Calculated properties

At the r²SCAN+rVV10 level, a-Ge$_{0.3}$Te$_{0.37}$Se$_{0.33}$ (remark: a learned potential made the glass) shows a density (d) of 4.841 g/cc, a tensile modulus of 17.683 GPa, a ⟨CN⟩ of 2.627, an average nearest-neighbor bond length of 2.525 angstrom and a formation energy E$_f$ of -0.062 eV per atom.
At the r²SCAN level, CuO (P42/mmc) shows a theoretical density of 6.14 g/cc, a formation energy ΔE$_{cp}$ relative to the most competing phases of 9 meV/atom and a cohesive energy of the solid of 4.11 eV per atom. In the lab, CuO (C2/c) shows a cohesive energy of 744.8 kJ/mol (standard enthalpy of atomisation at 298 K). In the lab, CuO (tenorite, C2/c) shows a density of 6.515 g/cm³ (from X-ray cell).
According to r²SCAN+rVV10, amorphous Si29In17Te54 (remark: a learned potential made the glass) has a density (d) of 4.813 g/cc, a tensile modulus of 24.257 GPa, a ⟨CN⟩ of 2.917, an average nearest-neighbor bond length of 2.639 angstrom and a formation energy E$_f$ of -0.086 eV per atom.
According to r²SCAN, Sr3CdIrO6 (R-3c) has a theoretical density of 7.04 g/cc, a formation energy ΔE$_{cp}$ relative to the most competing phases of -37 meV/atom and a cohesive energy of the solid of 4.99 eV per atom.
At the r²SCAN+rVV10 level, PdSeS (P212121) shows a theoretical density of 5.85 g/cc, a formation energy ΔE$_{cp}$ relative to the most competing phases of 14 meV/atom and a cohesive energy of the solid of 3.71 eV per atom.
According to r²SCAN, Zr$_4$PtSi$_4$ (No. 14) has a theoretical density of 7.06 g/cc, a formation energy ΔE$_{cp}$ relative to the most competing phases of 167 meV/atom, a cohesive energy of the solid of 6.13 eV per atom and a total density of states (TDOS) at E$_F$ of 0.36 per eV per atom.